DFT results

Crystal  Space group  Theory  Remark  Result
Al2Zn3SeS5  R3  r2SCAN  -  square root of the c-axis mean-square displacement (MSD) of Zn at 298 K 0.109 Å; rms displacement of Zn perpendicular to c at 298 K 0.108 Å; square root of the c-axis mean-square displacement (MSD) of Al at 298 K 0.093 Å; rms displacement of Al perpendicular to c at 298 K 0.097 Å; square root of the c-axis mean-square displacement (MSD) of Se at 298 K 0.107 Å; rms displacement of Se perpendicular to c at 298 K 0.098 Å
NdKS2  R-3m  HSE06  4f levels left out  calculated bandgap energy 3.12 eV
Ru3Si4  C2/m  SevenNet-l3i5 (machine-learned potential)  -  bulk modulus 155 GPa
CdTmTlCl6  P-31c  r²SCAN+rVV10 shifted to the HSE06 gap  -  refractive index extrapolated to infinite wavelength 1.80; optical permittivity ε_opt 3.25; refractive index at 589 nm 1.84; Δn (long-wavelength limit) 0.005; birefringence at 589 nm 0.005; V_d 31